The (01$\bar{1}$2) surface of titanium chromium arsenide TiCrAs$_{2}$ (P$\bar{3}$m1, no. 164) was studied in r2SCAN, where its work function Φ equals 4.52 eV. The (110) surface of Sr-Ni-Ag compound Sr$_{3}$NiAg (C2/m, no. 12) (film 12.0 angstroms in thickness) was studied in HSE06, where its work function Φ equals 2.57 eV. The (20-1) surface of Ca3Cu4Al2 (C2/m) (ending in half a plane of Ca over Ca and Cu) was studied in r2SCAN, where its work function Φ equals 2.69 eV. Within HISS, the (010) surface of zirconium antimonide ZrSb (Cmcm, no. 63) (film 5.2 angstroms in thickness) is found to have a work function Φ of 4.76 eV. The (21$\bar{3}$0) surface of Ho-Sc-Re-Os compound HoScRe$_{3}$Os (P6$_{3}$mc, no. 186) was studied in r2SCAN, where its work function Φ equals 3.72 eV. the (110) C15 Al$_{2}$Tm surface (half a plane of Al termination above TmAl) was studied in r2SCAN, where its work function Φ equals 4.02 eV. Within r2SCAN, the (0001) surface of Ni3Pt (P63/mmc) is found to have a work function Φ of 4.88 eV. Within BEEF-vdW, the (10$\bar{1}$0) surface of Lu-Cu-In compound LuCuIn (P$\bar{6}$2m, no. 189) (film 6.3 angstroms in thickness) is found to have a work function Φ of 3.57 eV.